First-principles data

Q: What does AMSET without the carriers' screening of phonons (r²SCAN's bands fitted to HSE06's, with spin-orbit coupling) give for Rb2SnP2 (Ibam)?
A: The Fröhlich scattering fraction for holes in the impurity-free crystal at 300 K is 98 %, the AMSET peak σS² along the most favorable axis divided by σS² along the least favorable axis at equal p-type doping and 300 K is 13.3, the p-type PF_max (AMSET, best axis, 300 K) is 2.7 μW/(cm K²), the electrical conductivity σ computed with AMSET for 10¹⁹ cm⁻³ hole doping at 300 K is 6 S/cm and the hole mobility at p = 10¹⁹ cm⁻³ and 300 K (AMSET) is 4 cm2/V·s.